Computed values

r2SCAN with HSE06 band edges gives Ga vacancy in chalcopyrite AgGaS2 in I-42d (remark: further charges may be stable) a lattice relaxation energy for hole capture by the -2 charge state of 0.14 eV and an emission linewidth at 300 K for hole capture by the -2 charge state of 0.20 eV.
r2SCAN+rVV10 with HSE06 band edges gives Nb vacancy in Nb2S9 in P-1 (site 2i at 0.41 0.4 0.36) (remark: further charges may be stable; From another starting structure this defect rearranged the whole cell, so a lower form exists, its energies are upper limits, and its levels may be wrong) a relaxation energy E_rel (electron capture, initial charge 0) of 0.38 eV, an average phonon energy for electron capture in charge state 0 of 25 meV and a PL FWHM (300 K, electron capture, initial charge 0) of 0.34 eV.